Calculated properties

- Ag4 Al3 La2 Zn1 (P-4m2): r2SCAN resistivity–mean free path product along the worst axis 21.7 ×10⁻¹⁶ Ω m²
- Mn2 Ta1 V1 (Pmma): r2SCAN μ_0M_s 0.10 T, electron spin polarisation at εF 4 %
- Cl6 Cs1 Hg1 Nb1 (P312): r²SCAN+rVV10 shifted to the HSE06 gap n⊥c (λ = 589 nm) 0.14, index of refraction along c at a wavelength of 589 nm 1.98
- Cu1 Ga1 Ir1 Zn1 (I-4m2), biaxial ε∥ = +2.4%, (001) plane: PBEsol cell volume per atom 13 Å3/atom
- Pu1 Rb2 S4 U1 (P2/m): r²SCAN+rVV10 Fermi-level density of states g(EF) in the presence of SOC 0.32 per eV per atom
- Fe1 Ga12 Ru3 (Amm2): r2SCAN (remark: without LO-TO splitting) highest phonon wavenumber at q = 0 (without LO–TO splitting) 328 cm⁻¹
- Cs4 Cu3 F10 (C2): r2SCAN hole effective density of states (Nv) at 300 K 4.1e+20 per cm³, energy separation to the next valence band of the same spin 0.37 eV, energy distance to the opposite-spin VBM 0.67 eV
- RbAu(SO4)2 (P-1), at 300 K: r2SCAN force from third-order IFCs as % of that from second-order IFCs at classical thermal displacements 13
- Mn17Si2C4 (P21/m): r2SCAN shear modulus 84.7 GPa, modulus of elasticity in tension 204 GPa, Poisson's ratio ν 0.21, crystal density 6.65 g/cc, bulk modulus −V(∂P/∂V) 115 GPa, A^U 0.21
- melt-quenched amorphous B–C–H (5 at.% B, 80 at.% C and 15 at.% H, 1.950 g/cc): r²SCAN+rVV10 (remark: a learned potential made the glass) modulus of elasticity in tension 189.132 GPa, mean coordination 3.139, average bond length 1.458 Å, formation energy 0.420 eV/atom, hydrostatic stress (compression positive) 0.828 GPa
- Mo1 S10 Ta2 W2 (Cm): r²SCAN+SOC density of states within about 0.4 eV of the Fermi energy 0.215 states/eV per atom
- Ba1 S5 Sn1 Sr3 (Cm): LDA formation energy per atom -1.9 eV/atom
- Ge2 Re3 Sn1 (P6/mmm): vdW-DF-C09 (remark: doubtful) density of states within about 0.2 eV of the Fermi energy 0.861 states/eV per atom
- Ag1 Cu2 Ni3 Sb2 (R3m): r²SCAN+rVV10 (remark: doubtful: it includes the strain energy of another functional's geometry) formation energy per atom 0.1 eV/atom
- Au1 O6 Pm3 (P-1): r2SCAN E(VB) − E(VB−1) 0.15 eV
- iridium diselenide (P4_2/mnm): rev-vdW-DF2 wavenumber of the lowest-lying optical phonon at the Brillouin zone centre (negative if imaginary) -97.68 cm⁻¹